At the r²SCAN+rVV10 level, Ga$_{4}$SbAs$_{3}$ (P$\bar{4}$3m) shows a Ga 4s electron count per atom (filled states) of 1.1, an occupied Ga 4s band center relative to the valence band maximum of -7.07 eV, a Ga 4p electron count per atom (filled states) of 1.9, a Sb 5s electron count per atom (filled states) of 1.4, an occupied Sb 5s band center relative to the valence band maximum of -9.48 eV and a Sb 5p electron count per atom (filled states) of 3.4.
According to DFT-r2SCAN, Ti3Rh2Cu (P4/mmm) has an Im ε$_{inter}$ at ħω = 0.5 eV of 58, an Im ε$_{inter}$ at ħω = 0.75 eV of 62, an Im ε$_{inter}$ at ħω = 1 eV of 55, an Im ε$_{inter}$ at ħω = 1.25 eV of 32, an Im ε$_{inter}$ at ħω = 1.5 eV of 22 and an Im ε$_{inter}$ at ħω = 2 eV of 13.
According to DFT-r2SCAN, Ca$_{5}$AsP$_{7}$ (Cm) has a unit-cell parameter a of 6.955 Å, a b-axis lattice constant of 11.93 Å, a unit cell dimension c of 7.513 Å, a mass density of 2.758 g/cm³, an average nearest-neighbor distance ⟨d$_{NN}$⟩ of 2.460 Å and an interaxial angle β in the conventional cell of 108.1 °.
At the DFT-r2SCAN level, Pd$_{2}$Pt (I4/mmm) shows a palladium electric field gradient (EFG) asymmetry parameter of 0.00.
At the r²SCAN+rVV10 level, Cs₂Cr₂USe₆ (C2/m) (temp. 600 K) shows a median v$_{g}$ (heat carriers, highest-κ direction) of 1.3 km s⁻¹ and a median lifetime of phonons carrying heat along the best-conducting direction of 4.6 ps.
At the r²SCAN+rVV10 level, Cs2Ac2ZrSe6 (C2/m) shows an electric field gradient (EFG) V$_{zz}$ at cesium nuclei of -9.06 ×10²¹ V/m², a cesium electric field gradient (EFG) asymmetry parameter of 0.28, a magnitude of C$_{Q}$(Cs) of 0.751 MHz, a maximum cesium nuclear quadrupole resonance (NQR) frequency of 0.160 MHz, an electric field gradient (EFG) V$_{zz}$ at actinium nuclei of 13.1 ×10²¹ V/m² and an actinium electric field gradient (EFG) asymmetry parameter of 0.08.
According to r²SCAN with HSE06 band edges, V$_\text{O}$ in Ti$_{3}$Sn$_{7}$O$_{20}$ (Cmmm) (site 8o at 0.2 0 0.3, in the growth that favours it most) (remark: further charges may be stable) has a formation energy at the VBM for charge state +2 of -3.17 eV, a formation energy at the VBM for charge state +1 of -0.75 eV and a formation energy at the VBM for charge state 0 of 1.51 eV.
According to DFT-r2SCAN, Pt9AgZn2 (P4/mmm) has an electric field gradient (EFG) V$_{zz}$ at zinc nuclei of -0.52 ×10²¹ V/m², a zinc electric field gradient (EFG) asymmetry parameter of 0.00, a magnitude of C$_{Q}$(Zn) of 1.53 MHz and a maximum zinc nuclear quadrupole resonance (NQR) frequency of 0.459 MHz.
According to r²SCAN shifted to the HSE06 gap, Fr$_{2}$NbOF$_{5}$ (I4mm) has a long-wavelength index of refraction of 1.56, an ε$_{inf}$ of 2.44, a real refractive index (589 nm) of 1.57, an optical birefringence (λ → ∞) of 0.084, a birefringence at 589 nm of 0.091 and an Abbe no. of 59.
At the DFT-r2SCAN level, BaSrInNbO6 (F-43m) shows a NLO coefficient d$_{powder}$ of 0.28 pm/V, a maximum second-order NLO coefficient d for co-polarized fundamental and SH waves of 0.38 pm/V, a refractive index n of 2.095 and a Miller coefficient of 0.007 pm/V.
According to TASK, Pb2MgZnSe4 (Pm) has a hole eff. mass (directional harmonic avg.) of 0.746 mₑ.
At the r²SCAN+rVV10 level, a-(SiO$_{2}$)$_{0.824}$(B$_{2}$O$_{3}$)$_{0.088}$(La$_{2}$O$_{3}$)$_{0.088}$ (remark: a learned potential made the glass) shows a harmonic specific heat at 100 K of 0.235 J g⁻¹ K⁻¹, a harmonic specific heat at 150 K of 0.355 J g⁻¹ K⁻¹, a harmonic specific heat at 200 K of 0.454 J g⁻¹ K⁻¹, a harmonic specific heat at 250 K of 0.536 J g⁻¹ K⁻¹, a harmonic specific heat at room temperature of 0.605 J g⁻¹ K⁻¹ and a harmonic specific heat at 400 K of 0.711 J g⁻¹ K⁻¹.
According to DFT-r2SCAN, MoCoSi (P21/m) has a formation energy per atom of -0.38 eV atom⁻¹.
According to r²SCAN shifted to the HSE06 gap, BaSrBi$_{2}$O$_{6}$ (P2$_{1}$) has a calculated absorption onset energy minus bandgap of 0.82 eV, an optical absorption edge at 10 μm⁻¹ (direct transitions only) of 2.04 eV, a direct-transition absorption coefficient α(589 nm) of 27 per μm and an ideal PCE at 0.5 μm absorber thickness (direct transitions only) of 11.6 %.
According to DFT-r2SCAN, HfTiO$_{4}$ (P1) (at 600 K) has a median mean free path Λ of thermal energy carriers of 16 nm, a median group velocity of heat-carrying phonons of 2.8 km s⁻¹ and a median lifetime of the phonons responsible for heat conduction of 5.2 ps.
At the r²SCAN+D4 level, C$_{17}$H$_{22}$B$_{10}$ (P$\bar{1}$) (at 4 GPa) (remark: doubtful: the cell isn't fully relaxed) shows a hole eff. mass (directional harmonic avg.) of 2.697 mₑ.
According to DFT-r2SCAN, Hf$_{3}$TiC$_{2}$Sb$_{2}$ (P3m1) has a perceptual lightness L* of 77, a redness (a*) of -1, a CIELAB b* of 9 and a chroma C* of 10.
At the DFT-r2SCAN level, Nd2Ni5B4 (C2/m) shows a mean Bader effective charge Q$_{B}$ of Nd of 1.56 e, a mean Bader effective charge Q$_{B}$ of Ni of -0.23 e and a mean Bader effective charge Q$_{B}$ of B of -0.50 e.
At the PBE0 level, CaNb2O4 (Pbcm) shows a calculated direct band gap of 3.10 eV, a calculated E$_{gap}$ with SO coupling of 2.83 eV, a mass density of 5.51 g/cm³ and an energy above the convex hull of competing phases of 18 meV/atom.
According to r²SCAN+rVV10, BaUS3 (Pnma) has a formation energy per atom of -2.11 eV atom⁻¹.
At the DFT-r2SCAN level, La$_{3}$Ni$_{2}$Zn$_{4}$ (C2/m) shows a Ni–Zn nearest-neighbor distance of 2.51 Å, a La–Zn nearest-neighbor distance of 3.05 Å and a La–Ni nearest-neighbor distance of 3.06 Å.
At the DFT-r2SCAN level, Ca$_{2}$PdZn$_{3}$Ga$_{4}$ (P$\bar{4}$m2) shows a C$_{11}$ of 107 GPa, a C$_{12}$ of 32.2 GPa, a C$_{13}$ of 61.0 GPa, a C$_{33}$ of 115 GPa, a C$_{44}$ of 29.3 GPa and a C$_{66}$ of 27.1 GPa.
At the DFT-r2SCAN level, C$_{3}$H$_{6}$Br$_{2}$Cu$_{2}$N$_{6}$ (P2$_{1}$/m) shows a r²SCAN energy gap without spin-orbit interaction of 2.78 eV.
According to DFT-r2SCAN, Nb2V3W2 (C2/m) has a Fermi-level density of states of 1.10 per eV per atom.
At the DFT-r2SCAN level, Sc$_{2}$Ni$_{3}$RhSi$_{4}$ (P$\bar{4}$m2) shows an electric field gradient (EFG) V$_{zz}$ at scandium nuclei of 1.59 ×10²¹ V/m², a scandium electric field gradient (EFG) asymmetry parameter of 0.08, a magnitude of C$_{Q}$(Sc) of 8.44 MHz, a maximum scandium nuclear quadrupole resonance (NQR) frequency of 1.81 MHz, an electric field gradient (EFG) V$_{zz}$ at rhodium nuclei of -1.83 ×10²¹ V/m² and a rhodium electric field gradient (EFG) asymmetry parameter of 0.00.
At the DFT-r2SCAN level, Hf$_{3}$GeC$_{2}$ (P6$_{3}$/mmc) shows a Fermi-level density of states of 0.25 per eV per atom.
At the DFT-r2SCAN level, Mn2ZnGa2 (C2/m) shows a mean Bader effective charge Q$_{B}$ of Mn of 0.22 e, a mean Bader effective charge Q$_{B}$ of Zn of 0.06 e and a mean Bader effective charge Q$_{B}$ of Ga of -0.25 e.
According to DFT-r2SCAN, MoTe$_{2}$O$_{7}$ (P2$_{1}$/c) (at 300 K) has a κ$_{ph}$ of 1.5 W/(m·K), an isotopically pure lattice thermal conductivity of 1.5 W/(m·K), a lattice thermal conductivity including grain-boundary scattering (100 nm grains) of 1.3 W/(m·K), a lattice contribution to the thermal diffusivity of 0.74 mm²/s, a ρc_v of 2.08 MJ/(m³ K) and a heat-capacity-weighted relative anharmonic linewidth (% of phonon frequency) of 3.0.
At the DFT-r2SCAN level, Ta2Tc5Ge2 (P3m1) shows a bulk modulus B$_{0}$ of 264 GPa.
According to r²SCAN+rVV10, In$_{2}$SnS$_{5}$ (P1) has a hole effective mass at 8° from [11$\bar{1}$] of 0.59 mₑ, a hole effective mass at 20° from [011] of 4.2 mₑ and a hole effective mass at 21° from [1$\bar{1}$0] of 7.7 mₑ.
At the r²SCAN with HSE06 band edges level, V$_\text{O}$ in NaLi$_{3}$SiO$_{4}$ (I4$_{1}$/a) (site 16f at 0.1 0.41 0.45) (remark: further charges may be stable) shows a d$_{FC}$ (electron capture, initial charge state +1) of 1.50 eV, a ⟨ħω⟩ (e⁻ capture, initial q = +1) of 71 meV and a lower bound on the Huang–Rhys factor S for electron capture in charge state +1 of 21.2.
At the r²SCAN, for the best-conducting or the mean polarisation level, W$_{2}$As$_{3}$ (C2/m) (remark: above a zero of ε1 at 0.46 eV that is too damped to count) shows a lowest plasmon energy ħω_p (highest-conductivity or averaged polarization) of 22.68 eV.